First-principles data

At the DFT (PBEsol) level, orthorhombic Mg2ZrTaN4 (#74) (Imma order with 62% unlike pairs) shows a theoretical E_g of 0.00 eV. According to r2SCAN meta-GGA, tetragonal Y2RhIr3Ga4 (#115) has a D(E_F) with spin-orbit interaction of 0.45 per eV per atom. At the r2SCAN meta-GGA level, a randomly substituted solid solution of Gd1.833Y1.167GaO6 (#36) shows an enthalpy of mixing of 1.2 meV atom⁻¹, a mixing enthalpy interaction parameter of 0.017 eV per shared site, a D_calc of 6.80 g cm⁻³ and a relative volume deviation from Vegard's law of 0.0 %. According to r²SCAN+U, perovskite CrPuO3 (remark: the magnetic order is undecided) has a net magnetic moment μ of 1.00 μB per atom. At the r2SCAN meta-GGA level, monoclinic Ba2WO3F4 (#9) (remark: signs depend on the cell's orientation) shows a 51 component of the linear electro-optic tensor r of 1.13 pm/V, a 62 component of the linear electro-optic tensor r of -0.25 pm/V, a 11 component of the linear electro-optic tensor r of 0.19 pm/V and a 13 component of the linear electro-optic tensor r of 0.00 pm/V. According to HSE06 hybrid DFT, monoclinic Tl3ErSc2Se6 (#12) (remark: 4f levels left out) has a theoretical E_g of 1.22 eV. At the r2SCAN meta-GGA level, orthorhombic LiO2 (#71) shows an energy of the highest-frequency phonon mode of 150 meV. According to r2SCAN meta-GGA, orthorhombic Ca3CoO4 (#47) has a maximum local moment m_max of 0.83 μB, a saturation magnetisation μ_0M_s of 0.00 T and an energy of the lowest non-ferromagnetic order relative to the ferromagnetic state of -102 meV per magnetic atom. According to r²SCAN with spin–orbit coupling, tetragonal CaVNiP2 (#119) has a net spin magnetization of 0.15 T. According to r²SCAN+rVV10, orthorhombic Ba4PoSe3 (#47) has an E above hull of 32 meV atom⁻¹, an atomization energy per atom of 4.66 eV atom⁻¹, a D_calc of 5.37 g cm⁻³ and a formation energy E_f calculated with spin–orbit coupling (SOC) of -2.205 eV atom⁻¹. According to r²SCAN with HSE06 band edges, the hydrogen interstitial in monoclinic ordered Hf0.5Ti0.5O2 (#13) has a (1+/1-) thermodynamic transition level above the valence band edge of 3.96 eV and a (1+/1-) thermodynamic transition level below the conduction band edge of 0.87 eV. According to r2SCAN meta-GGA, orthorhombic La4Pt2Cu3Ag3 (#42) has a near-Fermi-level density of states (DOS, window half-width ≈ 0.4 eV) of 0.621 states/eV per atom and a highest Γ-point phonon frequency of the simulation cell of 208.9 cm-1. According to DFT-LDA, a hexagonal Hf2NiAsP(10-10) slab (#194) (13.0 Å film) (remark: doubtful: it includes the strain energy of another functional's geometry) has an E_surf of 2.23 J/m2. At the r²SCAN+rVV10 level, monoclinic C10H13N5OS (#5) shows a mean C Bader volume of 9.0 Å^3, a mean H Bader volume of 5.3 Å^3, a mean O Bader volume of 14.4 Å^3, a mean N Bader volume of 13.0 Å^3 and a mean S Bader volume of 29.3 Å^3. At the r2SCAN meta-GGA level, kesterite-type Cu2ZnGeTe4 (+0.5% uniaxial strain along [001]) shows an atomic volume of 27.2 Å^3/atom. According to r2SCAN meta-GGA, tetragonal HoGa6 (#125) has an imaginary part of the interband dielectric function at 3 eV of 29 and an imaginary part of the interband dielectric function at 5 eV of 6.1.